First-principles data

## ZnMnIn2O6 (space group R3)
r²SCAN+U results
effective density of states at the valence band edge at room temperature: 8.5e+20 cm^-3
valence-band separation Ev1 − Ev2 within the VBM spin channel: 0.00 eV
magnitude of the VBM offset between spin channels: 0.05 eV

## monoclinic C4H14F6N2O6P2U2 (space group P21/c, No. 14)
r²SCAN+rVV10 results
effective density of states at the valence band edge at room temperature: 7.9e+20 cm^-3
valence-band separation Ev1 − Ev2 within the VBM spin channel: 0.00 eV
magnitude of the VBM offset between spin channels: 2.79 eV

## orthorhombic YMnO3 (space group Pnma)
r²SCAN+U results
effective density of states at the valence band edge at room temperature: 1.2e+20 cm^-3
valence-band separation Ev1 − Ev2 within the VBM spin channel: 0.54 eV
magnitude of the VBM offset between spin channels: 1.70 eV

## rhombohedral TiCr3Mg2S8 (space group R-3m, No. 166)
DFT-r2SCAN results
effective density of states at the valence band edge at room temperature: 2e+20 cm^-3
valence-band separation Ev1 − Ev2 within the VBM spin channel: 1.21 eV
magnitude of the VBM offset between spin channels: 1.45 eV

## tetragonal AmLi2SiO4 (space group I-42m, No. 121)
DFT-r2SCAN results
effective density of states at the valence band edge at room temperature: 3.3e+21 cm^-3
valence-band separation Ev1 − Ev2 within the VBM spin channel: 0.00 eV

## triclinic C14H22CoN4O10 (space group P-1, No. 2)
r²SCAN+rVV10 results
effective density of states at the valence band edge at room temperature: 6.9e+20 cm^-3
valence-band separation Ev1 − Ev2 within the VBM spin channel: 0.22 eV
magnitude of the VBM offset between spin channels: 0.36 eV

## orthorhombic RhPdLi2F8 (space group Cmmm, No. 65)
DFT-r2SCAN results
effective density of states at the valence band edge at room temperature: 1.2e+21 cm^-3
valence-band separation Ev1 − Ev2 within the VBM spin channel: 0.03 eV
magnitude of the VBM offset between spin channels: 0.02 eV

## triclinic SnNpLi2Br8 (space group P-1, No. 2)
r²SCAN+rVV10 results
effective density of states at the valence band edge at room temperature: 3.3e+19 cm^-3
valence-band separation Ev1 − Ev2 within the VBM spin channel: 0.65 eV
magnitude of the VBM offset between spin channels: 0.13 eV

## triclinic CrAl18Y9Ca3SiO48 (space group P1, No. 1)
r²SCAN+U results
effective density of states at the valence band edge at room temperature: 3.7e+20 cm^-3
valence-band separation Ev1 − Ev2 within the VBM spin channel: 0.01 eV
magnitude of the VBM offset between spin channels: 0.01 eV

## AgCu2InF8 (space group I-4)
DFT-r2SCAN results
effective density of states at the valence band edge at room temperature: 1.1e+21 cm^-3
valence-band separation Ev1 − Ev2 within the VBM spin channel: 0.39 eV
magnitude of the VBM offset between spin channels: 0.11 eV

## rhombohedral U3AgK3S8 (space group R-3m, No. 166)
r²SCAN+rVV10 results
effective density of states at the valence band edge at room temperature: 4.4e+20 cm^-3
valence-band separation Ev1 − Ev2 within the VBM spin channel: 0.00 eV
magnitude of the VBM offset between spin channels: 0.58 eV

## trigonal Ru3Sr6O14 (space group P3, No. 143)
DFT-HSE06 results
effective density of states at the valence band edge at room temperature: 8.6e+20 cm^-3

## triclinic V4O3F9 (space group P1, No. 1)
r²SCAN+U results
effective density of states at the valence band edge at room temperature: 3.9e+20 cm^-3
valence-band separation Ev1 − Ev2 within the VBM spin channel: 0.00 eV
magnitude of the VBM offset between spin channels: 2.55 eV

## monoclinic CuFe2P4O14 (space group P21/c, No. 14)
r²SCAN+U results
effective density of states at the valence band edge at room temperature: 1.2e+20 cm^-3
valence-band separation Ev1 − Ev2 within the VBM spin channel: 0.00 eV
magnitude of the VBM offset between spin channels: 0.36 eV

## monoclinic CoLaB5O10 (space group P21/c, No. 14)
r²SCAN+U results
effective density of states at the valence band edge at room temperature: 1e+21 cm^-3
valence-band separation Ev1 − Ev2 within the VBM spin channel: 0.00 eV
magnitude of the VBM offset between spin channels: 0.18 eV

## C18H14CuN8O8S2 (space group P-1)
r²SCAN+rVV10 results
effective density of states at the valence band edge at room temperature: 5.3e+20 cm^-3
valence-band separation Ev1 − Ev2 within the VBM spin channel: 0.05 eV
magnitude of the VBM offset between spin channels: 0.00 eV

## Mg3V2Si4O14 (space group C2/c)
r²SCAN+U results
effective density of states at the valence band edge at room temperature: 4.1e+20 cm^-3
valence-band separation Ev1 − Ev2 within the VBM spin channel: 0.14 eV
magnitude of the VBM offset between spin channels: 2.46 eV

## AlTi2O5 (space group Cmcm)
r²SCAN+U results
effective density of states at the valence band edge at room temperature: 7.8e+19 cm^-3
valence-band separation Ev1 − Ev2 within the VBM spin channel: 0.50 eV

## rhombohedral HfNi2GeO6 (space group R3, No. 146)
r²SCAN+U results
effective density of states at the valence band edge at room temperature: 9e+20 cm^-3
valence-band separation Ev1 − Ev2 within the VBM spin channel: 0.00 eV
magnitude of the VBM offset between spin channels: 0.10 eV

## rhombohedral NpHo3Cs3S8 (space group R-3m, No. 166)
r²SCAN+rVV10 results
effective density of states at the valence band edge at room temperature: 4.6e+19 cm^-3
valence-band separation Ev1 − Ev2 within the VBM spin channel: 0.05 eV
magnitude of the VBM offset between spin channels: 0.60 eV

## CrPS (space group P213)
DFT-r2SCAN results
effective density of states at the valence band edge at room temperature: 6.4e+19 cm^-3
valence-band separation Ev1 − Ev2 within the VBM spin channel: 0.00 eV
magnitude of the VBM offset between spin channels: 0.07 eV

## orthorhombic AgFr2F4 (space group Cmce, No. 64)
DFT-r2SCAN results
effective density of states at the valence band edge at room temperature: 5.9e+19 cm^-3
valence-band separation Ev1 − Ev2 within the VBM spin channel: 0.18 eV
magnitude of the VBM offset between spin channels: 0.53 eV

## Ti2FePdSb2 (space group I-42d)
DFT-r2SCAN results
effective density of states at the valence band edge at room temperature: 1.2e+20 cm^-3
valence-band separation Ev1 − Ev2 within the VBM spin channel: 0.00 eV
magnitude of the VBM offset between spin channels: 0.15 eV

## orthorhombic Rb3EuB2O6 (space group Pnnm, No. 58)
DFT-r2SCAN results
effective density of states at the valence band edge at room temperature: 1.2e+20 cm^-3
valence-band separation Ev1 − Ev2 within the VBM spin channel: 0.00 eV
magnitude of the VBM offset between spin channels: 0.17 eV

## orthorhombic Mn2CsO4 (space group Pmmn, No. 59)
r²SCAN+U results
effective density of states at the valence band edge at room temperature: 8.2e+19 cm^-3
valence-band separation Ev1 − Ev2 within the VBM spin channel: 0.00 eV
magnitude of the VBM offset between spin channels: 1.59 eV

## monoclinic UIn2BaBr8 (space group P2/m, No. 10)
r²SCAN+U results
effective density of states at the valence band edge at room temperature: 6.1e+19 cm^-3
valence-band separation Ev1 − Ev2 within the VBM spin channel: 0.18 eV
magnitude of the VBM offset between spin channels: 0.05 eV

## rhombohedral RhCo2CsCl8 (space group R-3, No. 148)
r²SCAN+U+rVV10 results
effective density of states at the valence band edge at room temperature: 7.9e+20 cm^-3
valence-band separation Ev1 − Ev2 within the VBM spin channel: 0.01 eV
magnitude of the VBM offset between spin channels: 0.02 eV

## triclinic Pd2HgRbF8 (space group P-1, No. 2)
DFT-r2SCAN results
effective density of states at the valence band edge at room temperature: 2.8e+20 cm^-3
valence-band separation Ev1 − Ev2 within the VBM spin channel: 0.32 eV
magnitude of the VBM offset between spin channels: 0.50 eV

## rhombohedral MnTl3K3Br8 (space group R-3m, No. 166)
r²SCAN+U+rVV10 results
effective density of states at the valence band edge at room temperature: 2.7e+19 cm^-3
valence-band separation Ev1 − Ev2 within the VBM spin channel: 0.13 eV
magnitude of the VBM offset between spin channels: 0.02 eV

## KTi(SO4)2·H2O (space group P21/m)
r²SCAN+U results
effective density of states at the valence band edge at room temperature: 1.2e+21 cm^-3
valence-band separation Ev1 − Ev2 within the VBM spin channel: 0.00 eV
magnitude of the VBM offset between spin channels: 2.02 eV

## orthorhombic PdAgCs2O4 (space group Amm2, No. 38)
DFT-r2SCAN results
effective density of states at the valence band edge at room temperature: 1.6e+20 cm^-3
valence-band separation Ev1 − Ev2 within the VBM spin channel: 0.01 eV
magnitude of the VBM offset between spin channels: 0.13 eV

## triclinic NpPbAg2Br8 (space group P-1, No. 2)
r²SCAN+rVV10 results
effective density of states at the valence band edge at room temperature: 3.4e+19 cm^-3
valence-band separation Ev1 − Ev2 within the VBM spin channel: 0.34 eV
magnitude of the VBM offset between spin channels: 0.13 eV